{"compound": "MgZn10In", "space_group": "Pmmm", "method": "DFT (r2SCAN)", "partial DOS of Zn 3d states at E_F per eV and Zn atom": 0.008, "partial DOS of In 5s states at E_F per eV and In atom": 0.15, "partial DOS of In 5p states at E_F per eV and In atom": 0.31}
{"compound": "Sc3Ru2Rh", "space_group": "P4/mmm, no. 123", "method": "DFT (r2SCAN)", "partial DOS of Sc 3d states at E_F per eV and Sc atom": 0.42, "partial DOS of Ru 4d states at E_F per eV and Ru atom": 0.39, "partial DOS of Rh 4d states at E_F per eV and Rh atom": 0.25}
{"compound": "Sr2Mn2P2N", "space_group": "C2/m, no. 12", "method": "DFT (r2SCAN)", "partial DOS of Sr 4d states at E_F per eV and Sr atom": 0.065, "partial DOS of Mn 3d states at E_F per eV and Mn atom": 0.32, "partial DOS of P 3p states at E_F per eV and P atom": 0.24, "partial DOS of N 2p states at E_F per eV and N atom": 0.12}
{"compound": "YCuGa3", "space_group": "I4mm, no. 107", "method": "DFT (r2SCAN)", "partial DOS of Y 4d states at E_F per eV and Y atom": 0.43, "partial DOS of Cu 3d states at E_F per eV and Cu atom": 0.062, "partial DOS of Ga 4s states at E_F per eV and Ga atom": 0.023, "partial DOS of Ga 4p states at E_F per eV and Ga atom": 0.18}
{"compound": "Li2CuSn", "space_group": "F-43m, no. 216", "method": "DFT (r2SCAN)", "partial DOS of Cu 3d states at E_F per eV and Cu atom": 0.12, "partial DOS of Sn 5s states at E_F per eV and Sn atom": 0.026, "partial DOS of Sn 5p states at E_F per eV and Sn atom": 0.69}
{"compound": "Zr5Al", "space_group": "P-62m, no. 189", "method": "DFT (r2SCAN)", "partial DOS of Zr 4d states at E_F per eV and Zr atom": 0.74, "partial DOS of Al 3p states at E_F per eV and Al atom": 0.20}
{"compound": "NbV2Se6", "space_group": "C2/m, no. 12", "method": "r2SCAN+rVV10", "partial DOS of Nb 4d states at E_F per eV and Nb atom": 0.27, "partial DOS of V 3d states at E_F per eV and V atom": 1.61, "partial DOS of Se 4p states at E_F per eV and Se atom": 0.15}
{"compound": "BaPdZnAl", "space_group": "R3m, no. 160", "method": "DFT (r2SCAN)", "partial DOS of Ba 5d states at E_F per eV and Ba atom": 1.09, "partial DOS of Pd 4d states at E_F per eV and Pd atom": 0.23, "partial DOS of Zn 3d states at E_F per eV and Zn atom": 0.013, "partial DOS of Al 3p states at E_F per eV and Al atom": 0.75}
{"compound": "Sr2Pd3P3", "space_group": "Immm, no. 71", "method": "DFT (r2SCAN)", "partial DOS of Sr 4d states at E_F per eV and Sr atom": 0.16, "partial DOS of Pd 4d states at E_F per eV and Pd atom": 0.23, "partial DOS of P 3p states at E_F per eV and P atom": 0.28}
{"compound": "NaTl3U2Te6", "space_group": "C2/m", "method": "r2SCAN+rVV10", "partial DOS of Tl 6s states at E_F per eV and Tl atom": 0.003, "partial DOS of Tl 6p states at E_F per eV and Tl atom": 0.013, "partial DOS of U 6d states at E_F per eV and U atom": 0.064, "partial DOS of U 5f states at E_F per eV and U atom": 0.83, "partial DOS of Te 5s states at E_F per eV and Te atom": 0.003, "partial DOS of Te 5p states at E_F per eV and Te atom": 0.049}
{"compound": "Y3Zn4Si4", "space_group": "Immm", "method": "DFT (r2SCAN)", "partial DOS of Y 4d states at E_F per eV and Y atom": 0.55, "partial DOS of Zn 3d states at E_F per eV and Zn atom": 0.013, "partial DOS of Si 3p states at E_F per eV and Si atom": 0.17}
{"compound": "Ag2CrF6", "space_group": "P-1", "method": "r2SCAN+U", "partial DOS of Ag 4d states at E_F per eV and Ag atom": 0.17, "partial DOS of Cr 3d states at E_F per eV and Cr atom": 0.21, "partial DOS of F 2p states at E_F per eV and F atom": 0.030}
{"compound": "Hf2Ru5AlB2", "space_group": "P4/mbm, no. 127", "method": "DFT (r2SCAN)", "partial DOS of Hf 5d states at E_F per eV and Hf atom": 0.37, "partial DOS of Ru 4d states at E_F per eV and Ru atom": 0.80, "partial DOS of Al 3p states at E_F per eV and Al atom": 0.17, "partial DOS of B 2p states at E_F per eV and B atom": 0.088}
{"compound": "TiPt6Zn", "space_group": "P4/mmm", "method": "DFT (r2SCAN)", "partial DOS of Ti 3d states at E_F per eV and Ti atom": 0.27, "partial DOS of Pt 5d states at E_F per eV and Pt atom": 0.76, "partial DOS of Zn 3d states at E_F per eV and Zn atom": 0.006}
{"compound": "Ca2Pd2Al", "space_group": "Fdd2", "method": "DFT (r2SCAN)", "partial DOS of Ca 3d states at E_F per eV and Ca atom": 0.30, "partial DOS of Pd 4d states at E_F per eV and Pd atom": 0.15, "partial DOS of Al 3p states at E_F per eV and Al atom": 0.92}
{"compound": "MgAg2In2", "space_group": "Pmmn, no. 59", "method": "DFT (r2SCAN)", "partial DOS of Ag 4d states at E_F per eV and Ag atom": 0.039, "partial DOS of In 5s states at E_F per eV and In atom": 0.075, "partial DOS of In 5p states at E_F per eV and In atom": 0.41}
{"compound": "Sr3Ir4Zn2", "space_group": "C2/m, no. 12", "method": "DFT (r2SCAN)", "partial DOS of Sr 4d states at E_F per eV and Sr atom": 0.33, "partial DOS of Ir 5d states at E_F per eV and Ir atom": 0.96, "partial DOS of Zn 3d states at E_F per eV and Zn atom": 0.018}
{"compound": "TiFe12", "space_group": "I4/mmm, no. 139", "method": "DFT (r2SCAN)", "partial DOS of Ti 3d states at E_F per eV and Ti atom": 0.34, "partial DOS of Fe 3d states at E_F per eV and Fe atom": 0.42}
{"compound": "W4MoCr5", "space_group": "P4/mmm, no. 123", "method": "DFT (r2SCAN)", "partial DOS of W 5d states at E_F per eV and W atom": 0.19, "partial DOS of Mo 4d states at E_F per eV and Mo atom": 0.24, "partial DOS of Cr 3d states at E_F per eV and Cr atom": 0.58}
{"compound": "Zr4FeCoP2", "space_group": "Pm, no. 6", "method": "DFT (r2SCAN)", "partial DOS of Zr 4d states at E_F per eV and Zr atom": 0.60, "partial DOS of Fe 3d states at E_F per eV and Fe atom": 0.60, "partial DOS of Co 3d states at E_F per eV and Co atom": 0.63, "partial DOS of P 3p states at E_F per eV and P atom": 0.11}
{"compound": "Ti3Zn2Ga2", "space_group": "Cmmm, no. 65", "method": "DFT (r2SCAN)", "partial DOS of Ti 3d states at E_F per eV and Ti atom": 0.98, "partial DOS of Zn 3d states at E_F per eV and Zn atom": 0.017, "partial DOS of Ga 4s states at E_F per eV and Ga atom": 0.007, "partial DOS of Ga 4p states at E_F per eV and Ga atom": 0.11}
{"compound": "CrMnGaC", "space_group": "P63mc, no. 186", "method": "DFT (r2SCAN)", "partial DOS of Cr 3d states at E_F per eV and Cr atom": 0.64, "partial DOS of Mn 3d states at E_F per eV and Mn atom": 0.17, "partial DOS of Ga 4s states at E_F per eV and Ga atom": 0.031, "partial DOS of Ga 4p states at E_F per eV and Ga atom": 0.085, "partial DOS of C 2p states at E_F per eV and C atom": 0.088}
{"compound": "Ca2Pd2As", "space_group": "Immm, no. 71", "method": "DFT (r2SCAN)", "partial DOS of Ca 3d states at E_F per eV and Ca atom": 0.14, "partial DOS of Pd 4d states at E_F per eV and Pd atom": 0.14, "partial DOS of As 4s states at E_F per eV and As atom": 0.014, "partial DOS of As 4p states at E_F per eV and As atom": 0.32}
{"compound": "NiPd3Zn", "space_group": "C2/m", "method": "DFT (r2SCAN)", "partial DOS of Ni 3d states at E_F per eV and Ni atom": 0.85, "partial DOS of Pd 4d states at E_F per eV and Pd atom": 0.38, "partial DOS of Zn 3d states at E_F per eV and Zn atom": 0.008}